Computed values

crystal & space group & case & method & Ir isomer shift δ (vs. Ir metal) [mm/s] \\
\hline
La-Ir-Zn compound La$_{2}$IrZn$_{5}$ & Cmcm, orthorhombic & 193Ir Mössbauer effect & DFT-r2SCAN & 1.32 \\